DFT results

Formula & Symmetry & Method & Result \\
\hline
SrSnBi$_{2}$ & P4/mmm & r²SCAN & unit-cell volume 124.8 Å³; number of formula units Z 1 \\
YSc$_{2}$Pd$_{2}$ & P4/mbm & r²SCAN & cell volume V 211.4 Å³; number of formula units Z 2; volume per atom 21.14 Å³ \\
In$_{2}$AlN$_{3}$ & I$\bar{4}$m2 & PET-OMat-S (machine-learned potential) & volume of the unit cell (Z = 2) 168.6 Å³ \\
Ge$_{2}$SSe & Amm2 & rev-vdW-DF2 & unit cell volume (8 atoms) 172.2 Å³; volume per atom 21.53 Å³ \\
LuAlF$_{6}$ & C2/m & r²SCAN & unit-cell volume 233.9 Å³; number of atoms in the cell 16 \\
TlBAs$_{2}$ & I$\bar{4}$2d & r²SCAN & cell volume V 327.2 Å³; number of atoms in the cell 16; volume per atom 20.45 Å³ \\
W3Ni & P4/nmm & r²SCAN & cell volume 116.5 Å³; number of atoms in the cell 8; volume per atom 14.56 Å³ \\
baddeleyite-type LuOF & - & r²SCAN & cell volume V 159.6 Å³; number of atoms in the cell 12 \\
TaOSe & Cmmm & MACE-MPA-0 (machine-learned potential) & volume of the unit cell (Z = 4) 201.8 Å³ \\
BaMgCu$_{2}$ & R$\bar{3}$m & HSE12s & volume of the unit cell (hexagonal axes) 313.2 Å³; number of atoms in the cell 12 \\
Hg$_{5}$Se$_{3}$Te$_{2}$ & C2/m & PET-OMAD-S (machine-learned potential) & unit cell volume 490.1 Å³; number of atoms in the cell 20 \\
Mg2CdHg2S5 & I-4m2 & LDA & unit cell volume (20 atoms) 469.3 Å³ \\